Simulation summary

r2SCAN+rVV10 predicts that monoclinic C14H20N2O2S (P21, monoclinic) has a mean electron effective mass of 15.00 m_e.
r2SCAN predicts that tetragonal Ti6MnCu (I4/mmm, tetragonal) has a shear modulus of 58.1 GPa, a Young's modulus of 149 GPa, a Poisson ratio of 0.29, a density of 5.46 g/cm³, a hydrostatic bulk modulus of 116 GPa and a universal anisotropy index of 0.28.
r2SCAN+U gives MnV2F6 (P42/mnm) a volume of 13 Å³/atom.
r2SCAN predicts that orthorhombic Ta6W5Ge (Immm, orthorhombic) has a volume of 17 Å³/atom.
r2SCAN gives CoPdNi4 (Cmmm) (+2.25% biaxial strain in the (001) plane) a longest distance from Co to its first shell of neighbours of 2.619 Å and a strain normal to the (001) plane of -1.808 %.
r2SCAN+rVV10 gives MnGe2Se4 (R-3m) a rms displacement along one axis at 298 K (Mn) of 0.097 Å, a rms displacement along one axis at 298 K (Ge) of 0.115 Å and a rms displacement along one axis at 298 K (Se) of 0.105 Å.
r2SCAN gives Sc3Pd4Ga (P4/mmm) a field gradient Vzz (Pd) of 4.66 ×10²¹ V/m², a field gradient's asymmetry (Pd) of 0.73, a quadrupole coupling size (Pd) of 74.4 MHz, a highest NQR line (Pd) of 20.6 MHz, a field gradient Vzz (Ga) of 1.14 ×10²¹ V/m² and a field gradient's asymmetry (Ga) of 0.00.
r2SCAN+rVV10 gives orthorhombic ordered BaTe0.75Se0.25 (Pmmm, orthorhombic) a shear modulus of 19.7 GPa, a Young's modulus of 49.5 GPa, a Poisson ratio of 0.26, a density of 5.07 g/cm³, a hydrostatic bulk modulus of 34.1 GPa and a universal anisotropy index of 1.5.
HISS predicts that orthorhombic MoPt2 (Immm, orthorhombic) (+1.6% biaxial strain in the (100) plane, other dimensions held) has a density of states within about 0.2 eV of the Fermi level of 0.474 states/eV per atom, a mean Fermi velocity of 6.730 10⁵ m/s, an energy relative to the unstrained cell of 17.51 meV/atom and a mean in-plane stress, positive in tension of 11.41 GPa.
B3LYP predicts that tetragonal Ca2TiO4 (I4/mmm, tetragonal) has a formation energy of -3.4 eV/atom.
HSE06 predicts that 3C-aluminum nitride has a calculated band gap of 4.5 eV. Measurements on AlN (F-43m) find a band gap of 5.34 eV (zinc blende, indirect).
PBEsol predicts that ZrTe (P-6m2) (+2.4% biaxial strain in the (10-10) plane, other dimensions held) has a density of states within about 0.2 eV of the Fermi level of 0.148 states/eV per atom, an energy relative to the unstrained cell of 20.75 meV/atom, a mean in-plane stress, positive in tension of 5.649 GPa and a mean Fermi velocity of 2.551 10⁵ m/s.